ZrCoSi [Pnma], (100) surface, ending in half a plane of Zr over Co / r2SCAN / surface energy: 2.41 J/m²
B2 TmMg [Pm-3m] / r2SCAN / shear modulus: 27.7 GPa / Young's modulus: 69.3 GPa / Poisson ratio: 0.25 / density: 6.10 g/cm³ / hydrostatic bulk modulus: 46.8 GPa / universal anisotropy index: 3.2
Mo6PtGa [Pm-3] / HSE06 / volume: 15.1 Å³ per atom
ordered Hg0.25Zn0.75Se [P3m1], (11-20) surface plane, slab thickness = 4.1 Å / r2SCAN / surface electron affinity: 3.53 eV
Zn2VN3 [Cmc2_1], point defect Va_N, 8b position, fractional coordinates 0.15, 0.18, 0.39 / r²SCAN with HSE06 band edges / emission width at 300 K (electron capture at charge +2): 0.48 eV
Ca2MnRh4Sb3 [P-4m2] / r2SCAN / mean Bader charge (Ca): 1.44 e / mean Bader charge (Mn): 0.70 e / mean Bader charge (Rh): -0.89 e / mean Bader charge (Sb): 0.00 e
RbKThCl6 [P-31c] / r²SCAN+rVV10 / field gradient Vzz (Cl): 2.81 ×10²¹ V/m² / field gradient's asymmetry (Cl): 0.47 / quadrupole coupling size (Cl): 5.55 MHz / highest NQR line (Cl): 2.87 MHz
BaIn2Se4 [Fddd], point defect H_i / DD-RSH-CAM / transition level above valence band (+1/-1): 2.17 eV / transition level below conduction band (+1/-1): 1.04 eV